## columbite-type MgV<sub>2</sub>O<sub>6</sub> (Pbcn), at 600 kelvin
DFT (r2SCAN) results
median MFP of heat-carrying phonons: 6.8 nm
thermal-conductivity-weighted median phonon group velocity: 3.6 km/s
median relaxation time of heat-carrying phonons: 1.7 ps

## Sr<sub>2</sub>BiMnS<sub>5</sub> (Cmc2<sub>1</sub>), at 300 kelvin
DFT (r2SCAN) results
median MFP of heat-carrying phonons: 10 nm
thermal-conductivity-weighted median phonon group velocity: 1.9 km/s
median relaxation time of heat-carrying phonons: 5.1 ps

## IrS<sub>4</sub> (P2<sub>1</sub>/c), at 600 kelvin
r²SCAN+rVV10 results
median MFP of heat-carrying phonons: 51 nm
thermal-conductivity-weighted median phonon group velocity: 2.9 km/s
median relaxation time of heat-carrying phonons: 17 ps

## AuScSnS<sub>3</sub> (Cmcm), at 300 kelvin
DFT (r2SCAN) results
median MFP of heat-carrying phonons: 4.4 nm
thermal-conductivity-weighted median phonon group velocity: 2.0 km/s
median relaxation time of heat-carrying phonons: 1.9 ps

## CaAl2S4 (Cccm), at 600 K
DFT (r2SCAN) results
median MFP of heat-carrying phonons: 3.7 nm
thermal-conductivity-weighted median phonon group velocity: 3.0 km/s
median relaxation time of heat-carrying phonons: 1.3 ps

## LaPtO<sub>3</sub> (Pbcm), at 300 kelvin
DFT (r2SCAN) results
median MFP of heat-carrying phonons: 32 nm
thermal-conductivity-weighted median phonon group velocity: 2.2 km/s
median relaxation time of heat-carrying phonons: 13 ps

## Mo5Ge3 (I4/mcm), at 600 K
DFT (r2SCAN) results
median MFP of heat-carrying phonons: 12 nm
thermal-conductivity-weighted median phonon group velocity: 2.9 km/s
median relaxation time of heat-carrying phonons: 4.0 ps

## SrMgAsF (P4/nmm), at 600 kelvin
DFT (r2SCAN) results
median MFP of heat-carrying phonons: 6.5 nm
thermal-conductivity-weighted median phonon group velocity: 2.2 km/s
median relaxation time of heat-carrying phonons: 3.1 ps

## AgSi<sub>2</sub>BO<sub>6</sub> (C2/c), at 600 kelvin
DFT (r2SCAN) results
median MFP of heat-carrying phonons: 1.3 nm
thermal-conductivity-weighted median phonon group velocity: 3.2 km/s
median relaxation time of heat-carrying phonons: 0.45 ps

## alpha-MnMoO4-type CrVO4 (C2/m), at 600 K
r²SCAN+U results
median MFP of heat-carrying phonons: 32 nm
thermal-conductivity-weighted median phonon group velocity: 3.7 km/s
median relaxation time of heat-carrying phonons: 7.0 ps

## wurtzite MgTe (P63mc), at 300 K
r²SCAN+rVV10 results
median MFP of heat-carrying phonons: 110 nm
thermal-conductivity-weighted median phonon group velocity: 1.8 km/s
median relaxation time of heat-carrying phonons: 60 ps

## Ba<sub>2</sub>GaTaO<sub>6</sub> (Fm-3m), at 300 kelvin
DFT (r2SCAN) results
median MFP of heat-carrying phonons: 22 nm
thermal-conductivity-weighted median phonon group velocity: 3.0 km/s
median relaxation time of heat-carrying phonons: 8.3 ps

## Mg3FeSi2O8 (Pmc21), at 300 K
r²SCAN+U results
median MFP of heat-carrying phonons: 30 nm
thermal-conductivity-weighted median phonon group velocity: 4.3 km/s
median relaxation time of heat-carrying phonons: 6.6 ps

## Sr2CaSe3 (Immm), at 600 K
r²SCAN+rVV10 results
median MFP of heat-carrying phonons: 16 nm
thermal-conductivity-weighted median phonon group velocity: 2.2 km/s
median relaxation time of heat-carrying phonons: 7.1 ps

## AlIrF<sub>6</sub> (R-3), at 300 kelvin
DFT (r2SCAN) results
median MFP of heat-carrying phonons: 56 nm
thermal-conductivity-weighted median phonon group velocity: 3.7 km/s
median relaxation time of heat-carrying phonons: 15 ps

## CoSO4 (Pnma), at 600 K
r²SCAN+U results
median MFP of heat-carrying phonons: 5.0 nm
thermal-conductivity-weighted median phonon group velocity: 3.1 km/s
median relaxation time of heat-carrying phonons: 1.7 ps

## Ba2MnHfSe5 (Cmc21), at 300 K
r²SCAN+rVV10 results
median MFP of heat-carrying phonons: 21 nm
thermal-conductivity-weighted median phonon group velocity: 1.6 km/s
median relaxation time of heat-carrying phonons: 12 ps

## montroydite (HgO) (Pnma), at 300 K
r²SCAN+rVV10 results
median MFP of heat-carrying phonons: 9.0 nm
thermal-conductivity-weighted median phonon group velocity: 2.0 km/s
median relaxation time of heat-carrying phonons: 4.6 ps

## perovskite LaZrO<sub>2</sub>N, at 600 kelvin
DFT (r2SCAN) results
median MFP of heat-carrying phonons: 7.7 nm
thermal-conductivity-weighted median phonon group velocity: 3.0 km/s
median relaxation time of heat-carrying phonons: 2.9 ps

## MgCoF<sub>4</sub> (I4<sub>1</sub>md), at 300 kelvin
r²SCAN+U results
median MFP of heat-carrying phonons: 23 nm
thermal-conductivity-weighted median phonon group velocity: 3.2 km/s
median relaxation time of heat-carrying phonons: 6.2 ps

## Tl3Sc3PaS8 (R-3m), at 300 K
r²SCAN+rVV10 results
median MFP of heat-carrying phonons: 7.7 nm
thermal-conductivity-weighted median phonon group velocity: 1.6 km/s
median relaxation time of heat-carrying phonons: 5.4 ps

## MoN<sub>2</sub> (P6<sub>3</sub>/mmc), at 600 kelvin
DFT (r2SCAN) results
median MFP of heat-carrying phonons: 65 nm
thermal-conductivity-weighted median phonon group velocity: 5.1 km/s
median relaxation time of heat-carrying phonons: 13 ps

## AlO(OH) (Pmn2<sub>1</sub>), at 600 kelvin
DFT (r2SCAN) results
median MFP of heat-carrying phonons: 8.1 nm
thermal-conductivity-weighted median phonon group velocity: 5.3 km/s
median relaxation time of heat-carrying phonons: 1.5 ps

## L12 CrPt<sub>3</sub> (Pm-3m), at 300 kelvin
DFT (r2SCAN) results
median MFP of heat-carrying phonons: 17 nm
thermal-conductivity-weighted median phonon group velocity: 2.0 km/s
median relaxation time of heat-carrying phonons: 8.4 ps

## Nb<sub>4</sub>Co<sub>5</sub>Bi<sub>5</sub> (I-4), at 600 kelvin
DFT (r2SCAN) results
median MFP of heat-carrying phonons: 47 nm
thermal-conductivity-weighted median phonon group velocity: 2.3 km/s
median relaxation time of heat-carrying phonons: 19 ps

## ZrS<sub>2</sub> (Fd-3m), at 300 kelvin
DFT (r2SCAN) results
median MFP of heat-carrying phonons: 56 nm
thermal-conductivity-weighted median phonon group velocity: 2.7 km/s
median relaxation time of heat-carrying phonons: 18 ps

## Mg5CoO6 (C2/m), at 600 K
r²SCAN+U results
median MFP of heat-carrying phonons: 27 nm
thermal-conductivity-weighted median phonon group velocity: 5.3 km/s
median relaxation time of heat-carrying phonons: 4.5 ps

## BeCdSi<sub>2</sub>As<sub>4</sub> (I-4), at 600 kelvin
DFT (r2SCAN) results
median MFP of heat-carrying phonons: 120 nm
thermal-conductivity-weighted median phonon group velocity: 2.5 km/s
median relaxation time of heat-carrying phonons: 43 ps

## CuSc<sub>5</sub>Se<sub>8</sub> (F-43m), at 300 kelvin
DFT (r2SCAN) results
median MFP of heat-carrying phonons: 67 nm
thermal-conductivity-weighted median phonon group velocity: 2.1 km/s
median relaxation time of heat-carrying phonons: 26 ps

## BiRhO<sub>3</sub> (R3c), at 300 kelvin
DFT (r2SCAN) results
median MFP of heat-carrying phonons: 89 nm
thermal-conductivity-weighted median phonon group velocity: 2.4 km/s
median relaxation time of heat-carrying phonons: 34 ps

## Y2SnSe4 (C2/m), at 300 K
r²SCAN+rVV10 results
median MFP of heat-carrying phonons: 9.6 nm
thermal-conductivity-weighted median phonon group velocity: 1.8 km/s
median relaxation time of heat-carrying phonons: 5.3 ps

## NiFeS4 (P21/c), at 600 K
DFT (r2SCAN) results
median MFP of heat-carrying phonons: 20 nm
thermal-conductivity-weighted median phonon group velocity: 3.9 km/s
median relaxation time of heat-carrying phonons: 5.1 ps